DFT results

R-3 CaSnF6(01-12) on F-43m GaP(110) was studied in r2SCAN+rVV10 with HSE06 band edges, where its VBO (CaSnF<sub>6</sub> relative to GaP) equals -5.82 eV and its CBO (CaSnF<sub>6</sub> relative to GaP) equals -0.06 eV. Within r2SCAN+rVV10 with HSE06 band edges, a P6<sub>3</sub>/mmc MoS<sub>2</sub>(0001)/Fm-3m Na<sub>2</sub>Se(111) heterostructure is found to have a VBO (MoS<sub>2</sub> relative to Na<sub>2</sub>Se) of -0.605 eV and a CBO (MoS<sub>2</sub> relative to Na<sub>2</sub>Se) of -2.11 eV. Within r2SCAN+rVV10 with HSE06 band edges, an I4/mcm BaTe<sub>2</sub>(100)/Fm-3m SrO(100) heterostructure is found to have a VBO (BaTe<sub>2</sub> relative to SrO) of 1.96 eV and a CBO (BaTe<sub>2</sub> relative to SrO) of -1.73 eV. Cc Ga2Se3(010) on P42/mnm MgF2(100) was studied in r2SCAN+rVV10 with HSE06 band edges, where its VBO (Ga<sub>2</sub>Se<sub>3</sub> relative to MgF<sub>2</sub>) equals 5.87 eV and its CBO (Ga<sub>2</sub>Se<sub>3</sub> relative to MgF<sub>2</sub>) equals -1.70 eV. a P4/nmm CaHBr(001)/Cc Cu<sub>2</sub>GeSe<sub>3</sub>(010) heterostructure was studied in r2SCAN+rVV10 with HSE06 band edges, where its VBO (CaHBr relative to Cu<sub>2</sub>GeSe<sub>3</sub>) equals -2.12 eV and its CBO (CaHBr relative to Cu<sub>2</sub>GeSe<sub>3</sub>) equals 2.55 eV. P42/nmc HfO2(101) on R-3m B6As(01-12) was studied in r2SCAN+rVV10 with HSE06 band edges, where its VBO (HfO<sub>2</sub> relative to B<sub>6</sub>As) equals -2.70 eV and its CBO (HfO<sub>2</sub> relative to B<sub>6</sub>As) equals 0.21 eV. Within r2SCAN+rVV10 with HSE06 band edges, a F-43m ZnTe(110)/F-43m SiGe(110) heterostructure is found to have a VBO (ZnTe relative to SiGe) of -0.80 eV and a CBO (ZnTe relative to SiGe) of 0.22 eV. Within r2SCAN+rVV10 with HSE06 band edges, P63/mmc Li3P(0001) on C2/c YNbO4(010) is found to have a VBO (Li<sub>3</sub>P relative to YNbO<sub>4</sub>) of 4.39 eV and a CBO (Li<sub>3</sub>P relative to YNbO<sub>4</sub>) of 0.487 eV. Within r2SCAN+rVV10 with HSE06 band edges, a Fm-3m Ar(100)/P-3m1 MgAl<sub>2</sub>C<sub>2</sub>(10-11) heterostructure is found to have a VBO (Ar relative to MgAl<sub>2</sub>C<sub>2</sub>) of -7.22 eV and a CBO (Ar relative to MgAl<sub>2</sub>C<sub>2</sub>) of 0.668 eV. a P-43m Cu<sub>3</sub>TaSe<sub>4</sub>(100)/Pa-3 FeS<sub>2</sub>(100) heterostructure was studied in r2SCAN+rVV10 with HSE06 band edges, where its VBO (Cu<sub>3</sub>TaSe<sub>4</sub> relative to FeS<sub>2</sub>) equals 0.251 eV and its CBO (Cu<sub>3</sub>TaSe<sub>4</sub> relative to FeS<sub>2</sub>) equals 0.406 eV. Within r2SCAN+rVV10 with HSE06 band edges, a F-43m InP(110)/F-43m SiC(110) heterostructure is found to have a VBO (InP relative to SiC) of 0.614 eV and a CBO (InP relative to SiC) of -0.227 eV. a Pnnm CaCl<sub>2</sub>(100)/P6<sub>3</sub>/mmc MoSe<sub>2</sub>(0001) heterostructure was studied in r2SCAN+rVV10 with HSE06 band edges, where its VBO (CaCl<sub>2</sub> relative to MoSe<sub>2</sub>) equals -3.59 eV and its CBO (CaCl<sub>2</sub> relative to MoSe<sub>2</sub>) equals 2.05 eV. I4/mmm Ba2PbO4(001) on I-43m Ca4Al6O13(100) was studied in r2SCAN+rVV10 with HSE06 band edges, where its VBO (Ba<sub>2</sub>PbO<sub>4</sub> relative to Ca<sub>4</sub>Al<sub>6</sub>O<sub>13</sub>) equals 0.436 eV and its CBO (Ba<sub>2</sub>PbO<sub>4</sub> relative to Ca<sub>4</sub>Al<sub>6</sub>O<sub>13</sub>) equals -2.75 eV. a R3m BaTiO<sub>3</sub>(11-20)/Pnma LaFeO<sub>3</sub>(100) heterostructure was studied in r2SCAN+rVV10 with HSE06 band edges, where its VBO (BaTiO<sub>3</sub> relative to LaFeO<sub>3</sub>) equals -1.10 eV and its CBO (BaTiO<sub>3</sub> relative to LaFeO<sub>3</sub>) equals -1.09 eV. a P4<sub>2</sub>/nmc ZrO<sub>2</sub>(001)/P-1 Ca<sub>2</sub>V<sub>2</sub>O<sub>7</sub>(101) heterostructure was studied in r2SCAN+rVV10 with HSE06 band edges, where its VBO (ZrO<sub>2</sub> relative to Ca<sub>2</sub>V<sub>2</sub>O<sub>7</sub>) equals 0.477 eV and its CBO (ZrO<sub>2</sub> relative to Ca<sub>2</sub>V<sub>2</sub>O<sub>7</sub>) equals 1.66 eV. a F-43m ZnS(110)/Pnma LaRhO<sub>3</sub>(100) heterostructure was studied in r2SCAN+rVV10 with HSE06 band edges, where its VBO (ZnS relative to LaRhO<sub>3</sub>) equals -0.83 eV and its CBO (ZnS relative to LaRhO<sub>3</sub>) equals 0.43 eV. an I4mm BaSrTi<sub>2</sub>O<sub>6</sub>(100) [perovskite (110)]/R-3m RbLaO<sub>2</sub>(10-14) heterostructure was studied in r2SCAN+rVV10 with HSE06 band edges, where its VBO (BaSrTi<sub>2</sub>O<sub>6</sub> relative to RbLaO<sub>2</sub>) equals -1.31 eV and its CBO (BaSrTi<sub>2</sub>O<sub>6</sub> relative to RbLaO<sub>2</sub>) equals -2.75 eV. an I4/mmm K<sub>2</sub>HgO<sub>2</sub>(110)/P-3m1 La<sub>2</sub>O<sub>2</sub>Se(0001) heterostructure was studied in r2SCAN+rVV10 with HSE06 band edges, where its VBO (K<sub>2</sub>HgO<sub>2</sub> relative to La<sub>2</sub>O<sub>2</sub>Se) equals -1.51 eV and its CBO (K<sub>2</sub>HgO<sub>2</sub> relative to La<sub>2</sub>O<sub>2</sub>Se) equals -1.48 eV. a P-4m2 AlInAs<sub>2</sub>(100) [zincblende (110)]/F-43m CdS(110) heterostructure was studied in DFT-HSE06 (remark: not checked against measurements), where its VBO (AlInAs<sub>2</sub> relative to CdS) equals 1.43 eV and its CBO (AlInAs<sub>2</sub> relative to CdS) equals 0.74 eV. an Ama2 Sr<sub>2</sub>SnS<sub>4</sub>(100)/Fm-3m PbSe(110) heterostructure was studied in r2SCAN+rVV10 with HSE06 band edges, where its VBO (Sr<sub>2</sub>SnS<sub>4</sub> relative to PbSe) equals -1.87 eV. Within r2SCAN+rVV10 with HSE06 band edges, an I-42d CaGeN<sub>2</sub>(001)/P6<sub>3</sub>mc GaN(11-20) heterostructure is found to have a VBO (CaGeN<sub>2</sub> relative to GaN) of -0.776 eV and a CBO (CaGeN<sub>2</sub> relative to GaN) of 0.0334 eV. Within r2SCAN+rVV10 with HSE06 band edges, a Pmn2<sub>1</sub> Te<sub>2</sub>SO<sub>7</sub>(010)/P4<sub>2</sub>/mnm TiO<sub>2</sub>(100) heterostructure is found to have a VBO (Te<sub>2</sub>SO<sub>7</sub> relative to TiO<sub>2</sub>) of -1.83 eV and a CBO (Te<sub>2</sub>SO<sub>7</sub> relative to TiO<sub>2</sub>) of -0.380 eV. Within DFT-HSE06, a P-4m2 InGaAs<sub>2</sub>(112) [zincblende (110)]/F-43m BeTe(110) heterostructure (remark: not checked against measurements) is found to have a VBO (InGaAs<sub>2</sub> relative to BeTe) of 0.29 eV and a CBO (InGaAs<sub>2</sub> relative to BeTe) of -1.50 eV. Within r2SCAN+rVV10, a Fd-3m Si(100)/Fd-3m Ge(100) heterostructure, fit 2 is found to have a VBO (Si relative to Ge) of -0.74 eV. In experiments on the interface of Si with Ge, the valence band offset is 0.83 eV (Ge's edge is the higher, (100) face, pseudomorphic, strained Ge on Si substrate, X-ray photoelectron spectroscopy).